Calculated properties

compound & space group & theory & result \\
\hline
SiSn & Pmma & PBEsol & volume of the conventional unit cell 106.5 Å³; number of formula units Z 2; volume per atom 26.63 Å³ \\
La$_2$PtAu & P4/mmm & PBEsol & volume of the conventional unit cell (4 atoms) 98.05 Å³ \\
double perovskite Ba2YBiO6 & Fm-3m & r2SCAN & volume of the conventional unit cell (Z = 4) 636.8 Å³ \\
Zn$_3$WO$_6$ & Pa-3 & r2SCAN+rVV10 & volume of the conventional unit cell (80 atoms) 954.4 Å³ \\